DFT results

| Crystal | Symmetry | Method | Result | experiment |
|---|---|---|---|---|
| TbCuB5O10 | Ibam, #72 | DFT (r2SCAN) | entropy of lattice vibrations at 50 K 14 J/(mol K); entropy of lattice vibrations at 100 K 54 J/(mol K); entropy of lattice vibrations at 200 K 146 J/(mol K); entropy of lattice vibrations at 298 K 230 J/(mol K); entropy of lattice vibrations at 600 K 435 J/(mol K); entropy of lattice vibrations at 1000 K 624 J/(mol K) | - |
| Ba4GeP | P4/mmm, #123 | DFT (r2SCAN) | entropy of lattice vibrations at 50 K 66.0 J/(mol K); entropy of lattice vibrations at 100 K 144.0 J/(mol K); entropy of lattice vibrations at 200 K 239.4 J/(mol K); entropy of lattice vibrations at 298 K 297.6 J/(mol K); entropy of lattice vibrations at 600 K 401.4 J/(mol K); entropy of lattice vibrations at 1000 K 477.6 J/(mol K) | - |
| hausmannite (trimanganese tetroxide) (Mn3O4) | - | r²SCAN+U | entropy of lattice vibrations at 50 K 5.6 J/(mol K); entropy of lattice vibrations at 100 K 26.6 J/(mol K); entropy of lattice vibrations at 200 K 80.5 J/(mol K); entropy of lattice vibrations at 298 K 128.1 J/(mol K); entropy of lattice vibrations at 600 K 233.8 J/(mol K); entropy of lattice vibrations at 1000 K 319.2 J/(mol K) | standard entropy = 37.2 cal/(mol K) (298 K) |
| CuMg30AlO32 | P4/mmm, #123 | DFT (r2SCAN) | entropy of lattice vibrations at 50 K 13 J/(mol K); entropy of lattice vibrations at 100 K 102 J/(mol K); entropy of lattice vibrations at 200 K 480 J/(mol K); entropy of lattice vibrations at 298 K 890 J/(mol K); entropy of lattice vibrations at 600 K 1837 J/(mol K); entropy of lattice vibrations at 1000 K 2611 J/(mol K) | - |
| MgW4O12 | P1 | r²SCAN+U | entropy of lattice vibrations at 50 K 19 J/(mol K); entropy of lattice vibrations at 100 K 73 J/(mol K); entropy of lattice vibrations at 200 K 201 J/(mol K); entropy of lattice vibrations at 298 K 313 J/(mol K); entropy of lattice vibrations at 600 K 563 J/(mol K); entropy of lattice vibrations at 1000 K 767 J/(mol K) | - |
| NiMn4O8 | C2/m, #12 | r²SCAN+U | entropy of lattice vibrations at 50 K 9 J/(mol K); entropy of lattice vibrations at 100 K 38 J/(mol K); entropy of lattice vibrations at 200 K 120 J/(mol K); entropy of lattice vibrations at 298 K 200 J/(mol K); entropy of lattice vibrations at 600 K 390 J/(mol K); entropy of lattice vibrations at 1000 K 546 J/(mol K) | - |
| tau-V2Co21B6 | - | DFT (r2SCAN) | entropy of lattice vibrations at 50 K 20 J/(mol K); entropy of lattice vibrations at 100 K 133 J/(mol K); entropy of lattice vibrations at 200 K 406 J/(mol K); entropy of lattice vibrations at 298 K 629 J/(mol K); entropy of lattice vibrations at 600 K 1088 J/(mol K); entropy of lattice vibrations at 1000 K 1447 J/(mol K) | - |
| PtSe2F | P-1 | r²SCAN+rVV10 | entropy of lattice vibrations at 100 K 46.4 J/(mol K); entropy of lattice vibrations at 200 K 97.6 J/(mol K); entropy of lattice vibrations at 298 K 133.2 J/(mol K); entropy of lattice vibrations at 600 K 200.0 J/(mol K); entropy of lattice vibrations at 1000 K 250.4 J/(mol K) | - |